Calculated properties

According to DFT-r2SCAN, Ni2Ta4C (Fd-3m) has a total magnetic moment of 0.00 μB/formula unit.
According to RPBE, CoRh (P-6m2) has a net magnetic moment per f.u. of 2.50 μ_B.
At the DFT (LDA) level, Fe2NiGa (F-43m) shows a total magnetic moment of 4.47 μB per formula unit.
At the DFT-r2SCAN level, Cr4Zr2Si5 (Ibam) shows a total spin moment of 0.00 μB per formula unit.
At the DFT-HSE06 level, Mn3FeRu2Ni3Ga3 (Imm2) (remark: another spin order may be lower) shows a total spin moment of 15.46 μB per formula unit.
At the r2SCAN+rVV10 level, Co2O2(SO4)·3H2O (C2/c) shows a magnetic moment per formula unit of 0.00 μB.
According to r2SCAN+rVV10, PdNa2Te2 (C2/m) has a total spin moment of 0.00 μB/formula unit.
According to DFT-PBEsol, Ga5Co6Ge (Cmmm) (remark: other calculations of this phase find no net moment) has a total spin moment of 2.04 μB/formula unit.